Ni2IrSb6 (P-31m) by r²SCAN => bare plasma frequency ωpl 3.11 eV, root-mean-square Fermi velocity 5.16 ×10⁵ m/s, interconnect figure of merit ρλ 28.9 ×10⁻¹⁶ Ω m², ωp,min 2.50 eV, highest plasma frequency ωp in any direction 4.05 eV, ρλ along the most favorable axis 18.9 ×10⁻¹⁶ Ω m²